Within PBEsol, H1 In1 O3 S1 (P1̄) (at the lattice parameters of InSeO₃H) is found to have a median of the energy distribution of optical transitions of 6.819 eV.
Pd3 Te1 (I4̄) was studied in r2SCAN, where its calculated E_g equals 0.00 eV. Experiment gives Pd3 Te1 (phase not stated) a band gap of 0 eV (a metal, no gap).
amorphous 89HfO₂·11ZrO₂ was studied in r²SCAN+rVV10 (remark: a learned potential made the glass; this method failed its lab check; its conductivities tend to be low), where its AF thermal conductivity at 600 K equals 1.03 W/m-K.
Within LDA, ordered ZnS₀.₂Te₀.₈ (Imm2) is found to have a volume per atom of 25.2 Å³ per atom.
Pd13 V3 (Amm2) was studied in r2SCAN, where its net magnetization equals 0.00 μ_B/atom.
Ag2 Ga3 Sr1 (Cmcm) was studied in r2SCAN, where its strontium 4d density of states at the Fermi energy per eV per strontium atom equals 0.28, its silver 4d density of states at the Fermi energy per eV per silver atom equals 0.047, its gallium 4s density of states at the Fermi energy per eV per gallium atom equals 0.044 and its gallium 4p density of states at the Fermi energy per eV per gallium atom equals 0.22.
Within PET-OMat-S (machine-learned potential), the point defect In(Zn) in As2 Pd7 Sb2 Zn1 (C2/m) (1 of 4 replaced) is found to have an energy of substitution of -0.42 eV.
Ga2 Mg3 Zn4 (C2/m) was studied in r2SCAN, where its B_0 equals 64 GPa.